Computed values

## GeInSe [R-3m, No. 166]
r2SCAN+rVV10 results
relaxation strain of the exfoliated layer: 0.0 %
interlayer distance in the bulk crystal: 11.72 Å
nearest atom-pair distance across the interlayer gap: 3.90 Å